First-principles data

| compound | symmetry | case | functional | mean isomer shift against InSb [mm/s] |
|---|---|---|---|---|
| tetragonal IrLaPdSb₂ | No. 129 | Mössbauer hyperfine parameters of 121Sb | r2SCAN | 1.97 |
| tetragonal Ba₈Hf₃O₂₄Sb₄ | No. 139 | Mössbauer hyperfine parameters of 121Sb | r2SCAN | 7.68 |
| tetragonal InLa₂Pt₄Sb₃ | No. 115 | Mössbauer hyperfine parameters of 121Sb | r2SCAN | 1.79 |
| orthorhombic LaSb₅Y₄ | No. 71 | Mössbauer hyperfine parameters of 121Sb | r²SCAN+rVV10 | 1.37 |